ordered Sr0.5Ca0.5Hg (P4/mmm, no. 123), without spin polarization by r²SCAN -> density ρ 7.63 g/cm^3, energy of cohesion 1.79 eV atom⁻¹, DOS at E_F 0.592 per eV per atom
BaUWO7 (Cmcm) by r2SCAN+rVV10 -> bulk modulus 77 GPa
antiperovskite Ni3CdC (Pm-3m, no. 221), fixed Ni3CdN cell by GGA-PBEsol -> net magnetic moment μ 0.00 Bohr magnetons per atom
BaNdGaO4 (P212121, no. 19) by r²SCAN -> low-frequency dielectric constant 18.3
CsTaSe3 (P63mc, no. 186) by HSEsol -> theoretical bandgap 0.52 eV
GdCl2 (P-3m1, no. 164) by r2SCAN+rVV10 -> density ρ 4.86 g/cm^3, energy above the convex hull of competing phases -15 meV per atom, energy of cohesion 4.73 eV atom⁻¹
ordered Mg0.5Zn0.5Se (P3m1, no. 156) by PW91 -> directional harmonic mean hole mass ⟨1/m_h*⟩⁻¹ 0.341 m₀
TiOF2 (P4/mmm, no. 123) by the Bethe-Salpeter equation (on r2SCAN's bands) -> BSE-calculated electron–hole binding energy of the lowest-lying spin-singlet exciton 0.962 eV, splitting between the lowest singlet and the lowest bright exciton 60 meV, total oscillator strength of the lowest bright exciton 9.53 per nm³, singlet–triplet energy gap ΔE_ST 106.6 meV